Compound & Space group & Method & Result \\
\hline
triclinic NSe$_{2}$O & P-1, triclinic & r2SCAN+D3(BJ) & volume of the conventional unit cell 310.9 Å³; number of formula units Z 4; volume per atom 19.43 Å³ \\
hexagonal Rb$_{3}$Cl$_{2}$I & P-6m2, hexagonal & DFT (LDA) & conventional cell volume 217.2 Å³; number of formula units Z 1 \\
cubic Ti-Ni-Ga compound Ti$_{5}$Ni$_{8}$Ga$_{3}$ & Pm-3m, cubic & DFT-PBEsol & volume of the conventional unit cell (16 atoms) 201.1 Å³ \\
monoclinic ordered W$_{0.5}$Mo$_{1.5}$N$_{3}$ & P2$_{1}$/m, monoclinic & DFT-r2SCAN & unit cell volume (20 atoms) 189.2 Å³ \\
monoclinic CaB$_{3}$O$_{3}$(OH)$_{5}$·4H$_{2}$O & P2$_{1}$/c, monoclinic & r2SCAN+rVV10, at 300 K with vibrations & volume of the unit cell 961.6 Å³; number of formula units Z 4; volume per atom 8.290 Å³ \\
rhombohedral Pd-Ni compound PdNi & R-3m, rhombohedral & DFT-PBEsol & volume of the unit cell (hexagonal axes, Z = 3) 76.46 Å³ \\
rhombohedral C & R-3m, rhombohedral & rev-vdW-DF2 & cell volume (hexagonal axes) 107.1 Å³; number of atoms in the cell 12 \\
rhombohedral scandium thallium carbide Sc$_{2}$TlC & R3m, rhombohedral & DFT-PBEsol & unit-cell volume (hexagonal axes) 217.8 Å³; number of atoms in the cell 12 \\
CsBa2BiI2 & P-3m1 & r2SCAN+rVV10 & unit cell volume (6 atoms) 294.3 Å³; volume per atom 49.05 Å³ \\
trigonal Sc-Pt-Zn compound Sc$_{3}$Pt$_{2}$Zn & P-3m1, trigonal & DFT-r2SCAN & volume of the conventional unit cell 107.7 Å³; number of formula units Z 1 \\
monoclinic potassium silver scandium chloride KAg$_{2}$ScCl$_{6}$ & P2$_{1}$, monoclinic & r2SCAN+rVV10 & cell volume 472.8 Å³; number of formula units Z 2; volume per atom 23.64 Å³ \\
monoclinic Hg$_{3}$STe$_{2}$ & Cm, monoclinic & mBEEF & unit cell volume 381.4 Å³; number of formula units Z 2 \\